ZnPd3Pt3 (P6_3/m) / HSE06 hybrid DFT / electronic DOS in a window of about ±0.4 eV centered on the Fermi energy 0.952 states/eV per atom
Sr3Mg7In4 (C2/m) / r2SCAN meta-GGA / elastic stiffness C46 -1.8 GPa
V2OH2F2 (C2/c), +1.2% shear deformation between [010] and [001] / r2SCAN meta-GGA (remark: doubtful) / hole conductivity effective mass (directional harmonic mean) 3.870 m_e
Bi(0001) bonded to ZnO(10−10) / r2SCAN+rVV10 (remark: this method failed a lab check: a work of adhesion's change between two substrates) / W_sep 0.57 J m⁻² / work of adhesion (capped at twice the metal surface energy) 0.57 J m⁻²
Zr3N2 (R-3c), (11-23) facet / r2SCAN meta-GGA / vacuum work function 3.61 eV
Cs2SiPo3 (C2/m) / r2SCAN+rVV10 / volume 45.4 Å^3/atom
Fe4Cr (Fmmm) / r2SCAN + spin-orbit coupling / Cr orbital moment for magnetization along the a axis -0.011 μ_B
Hg3Pb2S4Se (Imm2) / HSE06 hybrid DFT / computed energy band gap 1.32 eV
CuIr2Mg3 (Cmmm) / r2SCAN meta-GGA / electric field gradient Vzz at Cu 5.04 ×10²¹ V/m² / electric field gradient asymmetry η at the copper nucleus 0.08 / abs(CQ) for Cu 26.8 MHz / highest zero-field quadrupole resonance frequency of the Cu nuclei 13.4 MHz
melt-quenched amorphous Al40O60, Sn substituting for Al (Sn_Al), averaged over sites / HSE06 hybrid DFT (remark: this method missed its lab check; a learned potential made the glass) / Et − EV, vertical transition +1 → 0 5.16 eV / vertical (Franck–Condon) +1 → 0 transition level below the CBM 0.31 eV / Et − EV, vertical transition 0 → +1 1.71 eV / vertical (Franck–Condon) 0 → +1 transition level below the CBM 3.75 eV / Et − EV, vertical transition 0 → -1 5.03 eV / vertical (Franck–Condon) 0 → -1 transition level below the CBM 0.44 eV
C12H10Br2FeN2O6 (P2_1/c) / r2SCAN+rVV10 / exfoliation energy per unit area 17.3 meV/Å² / exfoliation energy per atom 18 meV atom⁻¹ / ionization potential (IP) of the isolated layer 3.92 eV / monolayer electron affinity χ 2.99 eV
GaAs, at a temperature of 300 K / r2SCAN meta-GGA / upper cut-off frequency enclosing 50% of the integrated spectral thermal conductivity κ(ω) 62 1/cm / upper cut-off frequency enclosing 90% of the integrated spectral thermal conductivity κ(ω) 132 1/cm